r2SCAN gives K3V5O14 (potassium pentavanadate) [P31m] (remark: without LO-TO splitting) a highest phonon wavenumber at q = 0 (without LO–TO splitting) of 1012 cm^-1.
r²SCAN+SOC predicts that Ag3VCl2F6 [C2/m] has a r²SCAN bandgap including SOC of 0.56 eV.
r2SCAN predicts that LaBi2F11 [Ibam] has a mean net atomic charge of La from Bader analysis of 2.45 e, a mean net atomic charge of Bi from Bader analysis of 2.65 e and a mean net atomic charge of F from Bader analysis of -0.70 e.
r²SCAN+U predicts that Be2MnCl6 [C2/c] has a convex hull distance ΔE_hull of 38 meV per atom and a density ρ of 2.26 g cm⁻³.